DFT results

NiSi glass (atomic ratio Ni:Si = 64:36); r2SCAN (remark: a learned potential made the glass; some cells are partly ordered; this method failed its lab check); κ_tot at 600 K 10.0 W m-1 K-1
MoZnAlB glass (atomic ratio Mo:Zn:Al:B = 44:18:12:26); r2SCAN (remark: a learned potential made the glass; this method failed its lab check); κ_tot at 100 K 1.80 W m-1 K-1; κ_tot at 150 K 2.54 W m-1 K-1; κ_tot at 200 K 3.23 W m-1 K-1; κ_tot at 250 K 3.90 W m-1 K-1; κ_tot at 400 K 5.86 W m-1 K-1; κ_tot at 500 K 7.17 W m-1 K-1
Mg7Ga2Zn glass; r2SCAN (remark: a learned potential made the glass; this method failed its lab check); κ_tot at 100 K 3.95 W m-1 K-1; κ_tot at 150 K 5.79 W m-1 K-1; κ_tot at 200 K 7.57 W m-1 K-1; κ_tot at 250 K 9.32 W m-1 K-1; κ_tot at 400 K 14.5 W m-1 K-1; κ_tot at 500 K 18.1 W m-1 K-1